Calculated properties

compound, symmetry, system, theory, remark, result
TaRhPt, P63/mmc, -, r²SCAN, -, density 16.85 g/cm³; mean distance to the nearest neighbour 2.630 Å; lattice constant a 4.462 Å; lattice constant c 5.476 Å; mean distance from the Pt site to its 11 nearest neighbours 2.792 Å
ScAuZnAl, F-43m, -, PET-OMAD-S (machine-learned potential), -, volume 16.5 Å³/atom
HfSn4S3Se7, P3m1, -, rVV10, without LO-TO splitting, highest zone-center phonon frequency 297 cm-1
BeSiAsP, Cc, 600 K, r²SCAN, -, lattice thermal conductivity 31 W/(m K); isotopically pure lattice thermal conductivity 31 W/(m K); lattice thermal conductivity in 100 nm grains 12 W/(m K); lattice thermal diffusivity 14 mm²/s; isochoric heat capacity 2.18 MJ/(m³ K); heat capacity weighted anharmonic linewidth percent of frequency 0.73